Hf2 N1 Ti1 (Cmmm, #65) by PBEsol+DMFT => max. long-lived d moment (PM state) 0.182 Bohr magnetons, maximum short-time (τ = 0) d-shell moment 1.588 Bohr magnetons, quasi-particle mass in units of the bare band mass 1.146
geikielite (MgTiO3) (R-3, #148), +1% biaxial strain in the (11-20) plane by PBEsol+DMFT => max. long-lived d moment (PM state) 0.034 Bohr magnetons, maximum short-time (τ = 0) d-shell moment 1.168 Bohr magnetons
FeRhPd2 (P4/mmm), on the lattice of FeRhNi2 by PBEsol+DMFT => max. long-lived d moment (PM state) 2.522 Bohr magnetons, maximum short-time (τ = 0) d-shell moment 2.768 Bohr magnetons
Co1 Cu2 Ni2 (P-3m1, #164) by PBEsol+DMFT => max. long-lived d moment (PM state) 0.956 Bohr magnetons, maximum short-time (τ = 0) d-shell moment 1.651 Bohr magnetons, quasi-particle mass in units of the bare band mass 2.260
YTiBr6 (Fm-3m) by PBEsol+DMFT => max. long-lived d moment (PM state) 0.997 Bohr magnetons, maximum short-time (τ = 0) d-shell moment 1.435 Bohr magnetons
RuAg3 (P-6m2), on the lattice of RuRh3 by PBEsol+DMFT => max. long-lived d moment (PM state) 0.448 Bohr magnetons, maximum short-time (τ = 0) d-shell moment 1.592 Bohr magnetons, quasi-particle mass in units of the bare band mass 1.431
Co2 Ir1 Ni1 (I4/mmm, #139) by PBEsol+DMFT => max. long-lived d moment (PM state) 0.418 Bohr magnetons, maximum short-time (τ = 0) d-shell moment 1.560 Bohr magnetons, quasi-particle mass in units of the bare band mass 1.601
Co1 Fe1 Ni1 Ru1 (Fmmm, #69) by PBEsol+DMFT => max. long-lived d moment (PM state) 1.891 Bohr magnetons, maximum short-time (τ = 0) d-shell moment 2.418 Bohr magnetons
Ni4 Si3 Sr2 (I-4m2, #119), on the lattice of Sr2Pt4Si3 by PBEsol+DMFT => max. long-lived d moment (PM state) 0.219 Bohr magnetons, maximum short-time (τ = 0) d-shell moment 0.989 Bohr magnetons, quasi-particle mass in units of the bare band mass 1.514
C1 Mn2 O2 P2 (C2/m, #12) by PBEsol+DMFT => max. long-lived d moment (PM state) 4.273 Bohr magnetons, maximum short-time (τ = 0) d-shell moment 4.369 Bohr magnetons
Hf3 Nb3 Sn2 (R32, #155), 1 + 1 superlattice by PBEsol+DMFT => max. long-lived d moment (PM state) 0.190 Bohr magnetons, maximum short-time (τ = 0) d-shell moment 1.764 Bohr magnetons, quasi-particle mass in units of the bare band mass 1.091
Ni1 Pt7 (Fm-3m, #225) by PBEsol+DMFT => max. long-lived d moment (PM state) 0.797 Bohr magnetons, maximum short-time (τ = 0) d-shell moment 1.052 Bohr magnetons